Computed values

Task: estimate the SCAN0 result for CsTlIn2I4 (space group No. 10) (+0.5% uniaxial strain along [010]).
Answer: calculated minimum direct band gap 3.571 eV

Task: estimate the PBE0 result for zincblende cadmium selenide (+3% biaxial strain in the (111) plane).
Answer: calculated minimum direct band gap 1.664 eV
As measured, unstrained CdSe (sphalerite, F-43m) has a band gap of 1.7 eV (300 K, direct).